formula, symmetry, case, method, remark, result
Ag3Tl2BiO6, C2/m, (100)-plane biaxial strain: +1.6%, DFT-PBEsol, -, E_strain 2.717 meV atom⁻¹; avg. in-plane stress (+ = tension) 1.647 GPa
FeCo9Pt2, P3m1, "+3% equibiaxial strain in (11-20), other strain components zero", MACE-MPA-0 (machine-learned potential), -, E_strain 29.05 meV atom⁻¹; avg. in-plane stress (+ = tension) 11.99 GPa
rocksalt barium oxide, -, +1.5% [001]/[110] shear strain, DFT-r2SCAN, -, E_strain 0.524 meV atom⁻¹; tangential stress 0.517 GPa
TiSiO4 (titanium orthosilicate), I41/a, uniaxially strained by +1.5% along [110], DFT-r2SCAN, -, E_strain 1.940 meV atom⁻¹; uniaxial stress (tension positive) 4.885 GPa
InAl3AsSb3, Cm, "+3% biaxial strain in the (001) plane, other dimensions held", SevenNet-0 (machine-learned potential), -, E_strain 16.69 meV atom⁻¹; avg. in-plane stress (+ = tension) 2.778 GPa
B4P3Sb, P3m1, uniaxially strained by +1% along [1-100], GFN1-xTB (tight binding), -, E_strain 1.247 meV atom⁻¹; uniaxial stress (tension positive) 3.029 GPa
SrMgAgSn2, I-4m2, uniaxially strained by -3% along [001], r2SCAN+D3(BJ)+SOC, doubtful, E_strain 6.324 meV atom⁻¹
orthorhombic CsPbBr3, Pnma, "+1.6% uniaxial strain along [010], other dimensions held", DFT-PBEsol, -, E_strain 0.802 meV atom⁻¹; uniaxial stress (tension positive) 0.434 GPa
orthorhombic silicon disulfide, -, uniaxially strained by -3% along [100], rVV10, -, E_strain 0.430 meV atom⁻¹; uniaxial stress (tension positive) -0.185 GPa
CaScAl6, P4/mmm, "+3% equibiaxial strain in (001), other strain components zero", PET-OMat-S (machine-learned potential), -, E_strain 16.14 meV atom⁻¹; avg. in-plane stress (+ = tension) 4.203 GPa
HfZrS2Te2, P-3m1, "+1.5% equibiaxial strain in (0001), other strain components zero", DFT (LDA), doubtful, E_strain 3.020 meV atom⁻¹
NaLuPo2, R-3m, uniaxially strained by +0.8% along [11-20], DFT-r2SCAN, -, E_strain 0.357 meV atom⁻¹; uniaxial stress (tension positive) 0.432 GPa
TiAl2, I41/amd, +1.5% biaxial strain in the (001) plane, EAM (force field), -, E_strain 3.535 meV atom⁻¹; avg. in-plane stress (+ = tension) 2.169 GPa
MgTiFe4, F-43m, "under uniaxial strain of +1% in the [111] direction, other dimensions fixed", SevenNet-0 (machine-learned potential), -, E_strain 0.965 meV atom⁻¹; uniaxial stress (tension positive) 2.362 GPa
Fe3Si, Fm-3m, "-3.6% uniaxial strain along [110], other dimensions held", MACE-MPA-0 (machine-learned potential), -, E_strain 16.42 meV atom⁻¹; uniaxial stress (tension positive) -13.55 GPa
HgMoO4 (mercury(II) molybdate), C2/c, uniaxially strained by +1.6% along [100], WC, -, E_strain 1.399 meV atom⁻¹; uniaxial stress (tension positive) 2.168 GPa
β-vanadium pentoxide, -, uniaxially strained by -1.2% along [100], r2SCAN+D3(BJ), -, E_strain 0.909 meV atom⁻¹; uniaxial stress (tension positive) -2.224 GPa
W6Cu7, R-3m, uniaxially strained by +1% along [1-100], EAM (force field), -, E_strain 1.143 meV atom⁻¹; uniaxial stress (tension positive) 2.658 GPa
RbGaH4, F-43m, "+1% biaxial strain in the (111) plane, other dimensions held", DFT (LDA), -, E_strain 0.330 meV atom⁻¹; avg. in-plane stress (+ = tension) 0.324 GPa
TiPd2, I4/mmm, uniaxially strained by +3% along [100], vdW-DF2, doubtful, E_strain -2.520 meV atom⁻¹
In2AlN2As, P3m1, "+2% biaxial strain in the (0001) plane, other dimensions held", DFT-PBEsol, doubtful, E_strain 9.021 meV atom⁻¹
K2Cd2STeSe, Cm, +1.5% biaxial strain in the (001) plane, CHGNet 0.3.0 (machine-learned potential), -, E_strain 0.714 meV atom⁻¹; avg. in-plane stress (+ = tension) 0.230 GPa
MgZn2SSe2, I-4m2, (100)-plane biaxial strain: +2%, BEEF-vdW, -, E_strain 5.821 meV atom⁻¹; avg. in-plane stress (+ = tension) 2.014 GPa
K2CuIrH6, P-3m1, -0.5% biaxial strain in the (0001) plane, MACE-MPA-0+D3(BJ) (machine-learned potential), -, E_strain 0.132 meV atom⁻¹; avg. in-plane stress (+ = tension) -0.328 GPa
Ti3InN, Pm-3m, (001)-plane biaxial strain: +2%, vdW-DF3-opt1, -, E_strain 4.235 meV atom⁻¹; avg. in-plane stress (+ = tension) 2.899 GPa
Pd, Fm-3m, +0.75% biaxial strain in the (111) plane, GFN1-xTB (tight binding), -, E_strain 0.648 meV atom⁻¹; avg. in-plane stress (+ = tension) 0.946 GPa
ScRhTe, F-43m, "+2.25% biaxial strain in the (001) plane, other dimensions held", DFT-r2SCAN, -, E_strain 16.71 meV atom⁻¹; avg. in-plane stress (+ = tension) 5.470 GPa
RbHS, Cmcm, +1% biaxial strain in the (001) plane, DFT-r2SCAN, -, E_strain 0.361 meV atom⁻¹; avg. in-plane stress (+ = tension) 0.221 GPa
antifluorite dimagnesium carbide, -, (110)-plane biaxial strain: +1.5%, r2SCAN+D4, -, E_strain 4.239 meV atom⁻¹; avg. in-plane stress (+ = tension) 3.328 GPa
Co4CuAl5, R-3m, (0001)-plane biaxial strain: +2%, CHGNet 0.3.0 (machine-learned potential), -, E_strain 7.542 meV atom⁻¹; avg. in-plane stress (+ = tension) 4.832 GPa
PdPbI6, R-3m, (0001)-plane biaxial strain: +1.5%, LAK, -, E_strain 0.777 meV atom⁻¹; avg. in-plane stress (+ = tension) 0.208 GPa
ScGaN2, Cm, "+2% uniaxial strain along [010], other dimensions held", DFT-PBEsol, -, E_strain 4.001 meV atom⁻¹; uniaxial stress (tension positive) 5.101 GPa